Simulation summary

Formula; Symmetry; Functional; Result
Be3CrMo2N6; Cm; r2SCAN meta-GGA; "cell volume V (Z = 2) 201.8 Å³; volume per atom 8.410 Å³"
Rb2Mo3O9(TeO3); P31c; r2SCAN meta-GGA; "cell volume V 567.7 Å³; number of formula units Z 2; volume per atom 15.77 Å³"